| compound | space group | case | theory | result |
|---|---|---|---|---|
| Ir4In3Pb3 | P2/m | - | DFT (PBEsol) | electronic density of states near the Fermi level (within about 0.2 eV) 0.410 states/eV per atom; G_Hill 35.88 GPa; Young's modulus E in the Hill approximation 98.66 GPa; VRH Poisson's ratio 0.375; speed of sound (longitudinal, polycrystalline) 3.564 km/s; transverse acoustic velocity v_T in polycrystalline form 1.595 km/s |
| Mg2Hf2Pt3(10-11) surface | R-3m | 11.7-Å-thick slab | HSE06 hybrid DFT | electronic density of states near the Fermi level (within about 0.2 eV) 0.346 states/eV per atom |